Simulation summary

r2SCAN+rVV10 shifted to the HSE06 gap run on triclinic C₂₀H₁₈Fe₃N₄O₁₈ (No. 2) finished: onset of direct absorption at 10 per μm = 1.89 eV, efficiency of an ideal solar cell 0.5 μm thick by direct absorption = 25.6 %
r2SCAN+U run on 2H-CrCuO₂, (101̄1) facet, terminated by a half layer of Cr over O finished: moment within spheres of topmost atoms (Cr) = 2.21 μB
r2SCAN+U run on triclinic K₂CoN₂O₄Cl₂ (No. 2) finished: electron density of states mass = 15 m_e, effective density of conduction states at 300 K = 1.4e+21 per cm³, distance to the next conduction band of its spin = 0.11 eV, hole mass = 6.0 m_e, hole density of states mass = 5.1 m_e, effective density of valence states at 300 K = 2.9e+20 per cm³
r2SCAN run on cubic AuCo₄Ta (No. 216) (remark: doubtful) finished: formation energy = -0.1 eV per atom
r2SCAN run on rhombohedral ordered BaPt₃In₀.₅Al₀.₅ (No. 166) finished: nearest neighbours (Pt–Al) = 2.46 Å, nearest neighbours (Pt–In) = 2.69 Å, nearest neighbours (Ba–Pt) = 3.25 Å
r2SCAN+rVV10 with HSE06 band edges run on film of B1 NdSb(100) on monoclinic Ba₃P₁₄(010) (remark: this method failed a lab check: a barrier's change between two metals on one substrate; 4f levels left out) finished: electron barrier = 0.65 eV, hole barrier = 1.79 eV
r2SCAN+rVV10 run on tetragonal Ca₂Ba₂As₂O (No. 139) finished: shear modulus = 34.3 GPa, Young's modulus = 84.2 GPa, Poisson ratio = 0.23, density = 4.65 g/cm³, hydrostatic bulk modulus = 51.1 GPa, universal anisotropy index = 0.55
r2SCAN run on ScAlIrO6 (P-31c), at 300 K finished: frequency below which heat is carried in 100 nm grains (50%) = 99 cm-1, frequency below which heat is carried in 100 nm grains (90%) = 251 cm-1
r2SCAN+rVV10 run on hexagonal PuTlS₂ (No. 194) finished: electron density of states mass = 3.8 m_e, effective density of conduction states at 300 K = 1.8e+20 per cm³, distance to the next conduction band of its spin = 0.02 eV, hole mass = 0.78 m_e, hole density of states mass = 1.3 m_e, effective density of valence states at 300 K = 3.6e+19 per cm³
HSE06 run on monoclinic MoIn₃O₇ (No. 4) finished: computed least direct gap = 1.95 eV
r2SCAN+rVV10 run on a-(La₂O₃)₀.₄₂₇(Nb₂O₅)₀.₁₆₂(HfO₂)₀.₂₉₁(Bi₂O₃)₀.₁₂ (remark: a learned potential made the glass; this method failed its lab check; its conductivities tend to be low) finished: Allen-Feldman thermal conductivity (600 K) = 0.782 W/(m K)
r2SCAN+SOC run on monoclinic YCl₃ (No. 12), n-type conduction finished: Seebeck coefficient at 600 K (doping 1e+18 per cm³) = -734 μV/K, Seebeck coefficient at 600 K (doping 1e+19 per cm³) = -536 μV/K, Seebeck coefficient at 600 K (doping 1e+20 per cm³) = -340 μV/K, Seebeck coefficient at 600 K (doping 1e+21 per cm³) = -154 μV/K